Calculated properties

WGeSi (#107); SevenNet-l3i5 (machine-learned potential); unit-cell volume (6 atoms): 86.98 Å³; volume per atom: 14.50 Å³
ordered Mg$_{2}$Cd$_{0.5}$Zn$_{0.5}$N$_{2}$ (#123); r²SCAN; unit-cell volume (10 atoms): 165.9 Å³